r²SCAN+U gives double perovskite La₂NiRuO₆ a Curie point Tc of 76 K, a mean-field ordering temperature of 103 K, a TCW of -80 K and an energy width of the spin-wave spectrum of 38 meV.
r2SCAN predicts that monoclinic Hf₄VSn (C2/c, monoclinic) has a Curie point Tc of 11 K, a mean-field ordering temperature of 14 K, a TCW of 14 K and an energy width of the spin-wave spectrum of 66 meV.
r2SCAN gives rhombohedral BaNi₂Cu (R3m, rhombohedral) a Curie point Tc of 84 K.